First-principles data

Task: estimate the r2SCAN meta-GGA result for YbHgF4 in P4/mmm.
Answer: electrons per atom (filled shells, F 2p) 5.6 and band centre from the Fermi level (filled shells, F 2p) -5.51 eV

Task: estimate the r2SCAN+rVV10 result for C2H3AgN6O2 in P2_1/c.
Answer: energy above hull 533 meV/atom, cohesive energy 4.22 eV/atom and density 3.07 g/cm³